Formula  Space group  Functional  Poisson's ratio (Voigt–Reuss–Hill average)  Longitudinal wave velocity of the polycrystalline aggregate [km s⁻¹]  vt (polycrystal) [km s⁻¹]  Debye temperature ΘD from the average sound velocity [K]
orthorhombic TiAgInSn  Pmmm, no. 47  PBEsol  0.337  4.156  2.063  258.1
orthorhombic Y₂PtAu  Amm2, no. 38  PBEsol  0.360  3.692  1.726  205.7
cubic NbCoSi  F4̄3m, no. 216  PBEsol  0.270  7.234  4.062  553.1
cubic NaLi₃HfS₄  P4̄3m, no. 215  MACE-MPA-0 (machine-learned potential)  0.250  4.158  2.401  270.6
Zr3TaC4  Pm-3m  r²SCAN  0.200  7.851  4.809  681.0